Simulation summary

r²SCAN+rVV10 with HSE06 band edges run on trigonal La2O3(0001)/Lu2SiO5(10-1) finished: valence offset (film less substrate) = 0.834 eV, conduction offset (film less substrate) = -0.409 eV
r²SCAN+rVV10 with HSE06 band edges run on In4Te3(100)/RbYS2(10-14) finished: valence offset (film less substrate) = 2.22 eV, conduction offset (film less substrate) = -0.53 eV
r²SCAN+rVV10 with HSE06 band edges run on MgS(100)/InPO4(011) finished: valence offset (film less substrate) = 1.61 eV, conduction offset (film less substrate) = 0.916 eV
r²SCAN+rVV10 with HSE06 band edges run on KF(100)/CdCN2(01-12) finished: valence offset (film less substrate) = -2.96 eV, conduction offset (film less substrate) = 1.84 eV
r²SCAN+rVV10 with HSE06 band edges run on BaSiO3(001)/SrCu2O2(100) finished: valence offset (film less substrate) = -2.73 eV, conduction offset (film less substrate) = 0.64 eV
r²SCAN+rVV10 run on tetragonal BaTiO3(100)/Ge(100) (remark: this method missed its lab check) finished: valence offset (film less substrate) = -2.47 eV, conduction offset (film less substrate) = -0.61 eV; vs expt.: the interface of Ge with BaTiO3: conduction band offset = 0.1 eV (in size, approximate; epitaxial a-axis film on Ge with half-monolayer Sr template)
r²SCAN+rVV10 with HSE06 band edges run on CdTe(110)/Cu2GeS3(010) finished: valence offset (film less substrate) = 0.00 eV, conduction offset (film less substrate) = 0.06 eV
r²SCAN+rVV10 with HSE06 band edges run on Pbcn MgNb2O6(100) on Pca21 Bi2MoO6(120) finished: valence offset (film less substrate) = -0.589 eV, conduction offset (film less substrate) = 1.55 eV
r²SCAN+rVV10 with HSE06 band edges run on In2O3(100)/Ca2Ta2O7(100) finished: valence offset (film less substrate) = -1.39 eV, conduction offset (film less substrate) = -2.50 eV
r²SCAN+rVV10 with HSE06 band edges run on SrMg2As2(0001)/hexagonal MoS2(0001) finished: valence offset (film less substrate) = 1.09 eV, conduction offset (film less substrate) = 1.50 eV
r²SCAN+rVV10 with HSE06 band edges run on InSe(0001) (P63/mmc)/SrHBr(001) finished: valence offset (film less substrate) = 1.23 eV, conduction offset (film less substrate) = -2.43 eV
r²SCAN+rVV10 with HSE06 band edges run on I4/mmm Cs2HgO2(001) on I4/mmm SnF4(001) finished: valence offset (film less substrate) = 4.78 eV, conduction offset (film less substrate) = 2.65 eV
r²SCAN+rVV10 with HSE06 band edges run on GdScO3(001)/SnO2(100) (remark: 4f levels left out) finished: valence offset (film less substrate) = -0.145 eV, conduction offset (film less substrate) = 3.28 eV
HSE06 hybrid DFT run on CuGaSe2(110)/AlP(110) finished: valence offset (film less substrate) = 0.62 eV
r²SCAN+rVV10 with HSE06 band edges run on YOF(0001)/BaAgSb(0001) finished: valence offset (film less substrate) = -6.43 eV, conduction offset (film less substrate) = -0.13 eV
r²SCAN+rVV10 with HSE06 band edges run on Fm-3m K2O(110) on F-43m ZnTe(110) finished: valence offset (film less substrate) = -1.06 eV, conduction offset (film less substrate) = 0.125 eV
r²SCAN+rVV10 with HSE06 band edges run on ferroelectric orthorhombic ZrO2(100)/BaS3(001) finished: valence offset (film less substrate) = -1.37 eV, conduction offset (film less substrate) = 1.68 eV
r²SCAN+rVV10 with HSE06 band edges run on BAs(110)/La2SiO5(010) finished: valence offset (film less substrate) = 2.41 eV, conduction offset (film less substrate) = -2.08 eV
r²SCAN+rVV10 with HSE06 band edges run on SnS2(0001)/Bi2O3(11-1) finished: valence offset (film less substrate) = -1.32 eV, conduction offset (film less substrate) = -2.10 eV
r²SCAN+rVV10 with HSE06 band edges run on HfSiO4(100)/MoSe2(0001) finished: valence offset (film less substrate) = -3.66 eV, conduction offset (film less substrate) = 2.23 eV
r²SCAN+rVV10 with HSE06 band edges run on Pnnm FeAs2(101) on C2/c Ba2ZnO3(001), fit 2 finished: valence offset (film less substrate) = 2.34 eV, conduction offset (film less substrate) = -0.808 eV
r²SCAN+rVV10 run on Si(110)/AlInP2(100) [zincblende (110)], fit 3 (remark: not checked against measurements) finished: valence offset (film less substrate) = 0.43 eV, conduction offset (film less substrate) = -0.63 eV
r²SCAN+rVV10 with HSE06 band edges run on Fm-3m RbF(100) on I4/mmm Rb2HgO2(001) finished: valence offset (film less substrate) = -2.69 eV, conduction offset (film less substrate) = 1.66 eV
r²SCAN+rVV10 with HSE06 band edges run on PdSe2(001)/MoSe2(0001) finished: valence offset (film less substrate) = 0.484 eV
r²SCAN+rVV10 with HSE06 band edges run on SiO2(100) (P41212)/CdSnP2(110) finished: valence offset (film less substrate) = -2.93 eV, conduction offset (film less substrate) = 3.42 eV
r²SCAN+rVV10 with HSE06 band edges run on InP(111)B/rhombohedral Al2O3(0001) finished: valence offset (film less substrate) = 2.38 eV, conduction offset (film less substrate) = -4.44 eV
r²SCAN+rVV10 with HSE06 band edges run on AlGa3N4(010) [wurtzite (11-20)]/ZnO(11-20) finished: valence offset (film less substrate) = 0.584 eV, conduction offset (film less substrate) = 1.79 eV
r²SCAN+rVV10 run on AlGaAs2(112) [zincblende (110)]/Ge(110), fit 2 (remark: not checked against measurements) finished: valence offset (film less substrate) = -0.83 eV, conduction offset (film less substrate) = 0.17 eV
r²SCAN+rVV10 with HSE06 band edges run on F-43m BAs(110) on Fm-3m MgS(100) finished: valence offset (film less substrate) = 1.38 eV, conduction offset (film less substrate) = -0.70 eV
r²SCAN+rVV10 with HSE06 band edges run on Bi2S3(100)/SrBr2(001) finished: valence offset (film less substrate) = 0.78 eV
r²SCAN+rVV10 with HSE06 band edges run on BaAl2Te4(100)/NaMgAs(001) finished: valence offset (film less substrate) = -2.00 eV, conduction offset (film less substrate) = -1.74 eV
r²SCAN+rVV10 with HSE06 band edges run on P-3m1 BaMg2Sb2(10-11) on I-42m Zr3GeO8(101) finished: valence offset (film less substrate) = 4.03 eV, conduction offset (film less substrate) = -0.52 eV